Computed values

zabuyelite (Li2CO3) in C2/c
functional: DFT (PBE)
unit-cell volume: 242.3 Å³
number of atoms in the cell: 24
volume per atom: 10.10 Å³

Cs3RbSe2 in P-4m2
functional: r²SCAN+D3(BJ)
unit-cell volume: 284.7 Å³
number of formula units Z: 1

WCrN2 in I4mm
functional: DFT (PBE)
unit-cell volume (Z = 2): 87.76 Å³
volume per atom: 10.97 Å³

Sc4AsSb2Bi in P2/m
functional: DFT (PBEsol)
unit-cell volume (8 atoms): 189.8 Å³